| crystal | symmetry | case | method | surface energy [J/m²] |
|---|---|---|---|---|
| Ni3Mo2O11Se (001) surface | #2 | O termination above 2 O | r²SCAN+U | 0.55 |